Simulation summary

intermetallic Ta4Nb3Pt (110) (No. 123) by the study of adsorption in HSE06+D4 (starting from r²SCAN's structures) => E_ads of CO (HSE06+D4) -3.46 eV
TiSnO4 (P-421m), (110) surface, slab: large by the study of adsorption in HSE06+D4 (starting from r²SCAN's structures) => E_ads of CO (HSE06+D4) -0.62 eV
silver cadmium aluminum telluride (AgCd2AlTe4) (No. 121), (001) facet, slab: large by the study of adsorption in HSE06+D4 (starting from r²SCAN+rVV10's structures) => E_ads of CO (HSE06+D4) -0.21 eV
Cu2ReBr6 (P-3), (0001) surface, slab: large by the study of adsorption in HSE06+D4 (starting from r²SCAN+rVV10's structures) => E_ads of CO (HSE06+D4) -0.51 eV